BiYRb2Se4 (P2/m, #10)
functional: r²SCAN+rVV10
formation energy: -1.5 eV per atom

Ga3NiY2 (P3m1, #156)
functional: DFT-r2SCAN
formation energy: -0.7 eV per atom

Zn2LaSrSi2 (C2/m, #12)
functional: PET-OMat-S (machine-learned potential)
formation energy: -0.5 eV per atom

TaTiSi (P4/nmm, #129)
functional: SCAN
formation energy: -0.5 eV per atom

ordered Mn3GaSn0.5Si1.5 (Cmmm, #65)
functional: vdW-DF-cx
remark: doubtful: it includes the strain energy of another functional's geometry
formation energy: -0.1 eV per atom

scheelite LuNbO4 (I41/a)
functional: DFT-r2SCAN
formation energy: -3.4 eV per atom

ZrLaSbO6 (P312, #149)
functional: DFT-r2SCAN
formation energy: -2.9 eV per atom

MgRh (P21), no spin
functional: DFT-r2SCAN
formation energy: -0.3 eV per atom

Sc2LaSi4 (Immm, #71)
functional: DFT-r2SCAN
formation energy: -0.8 eV per atom

Al6TiSc (P4/mmm, #123)
functional: DFT-r2SCAN
formation energy: -0.4 eV per atom

Y2Au5Zn3 (Cmc21)
functional: DFT-r2SCAN
formation energy: -0.6 eV per atom

LiTi (P4/nmm, #129)
functional: RPA@r²SCAN
remark: doubtful: it includes the strain energy of another functional's geometry
formation energy: 0.1 eV per atom

AlRbAs2O7 (P-1, #2)
functional: DFT-r2SCAN
formation energy: -2.0 eV per atom

Ag24Pd11Po (Cm, #8)
functional: DFT-r2SCAN
formation energy: -0.1 eV per atom

ordered GeSe0.5S0.5 (P21/m, #11)
functional: r²SCAN+rVV10
formation energy: -0.2 eV per atom

NpAcN3 (R-3c, #167)
functional: DFT-r2SCAN
formation energy: -1.5 eV per atom